DFT results

At the r²SCAN level, the 155Gd Mössbauer effect in Gd2Cu2O2SeS in P4mm shows an average isomer shift relative to the SmPd3 source of 0.52 mm/s.